Simulation summary

* PbIn4Sr3 (Cmcm): r2SCAN resistivity times mean free path along worst axis 137 ×10⁻¹⁶ Ω m²
* In3Pd4Hf (I4/mmm): r2SCAN resistivity times mean free path along worst axis 53.1 ×10⁻¹⁶ Ω m²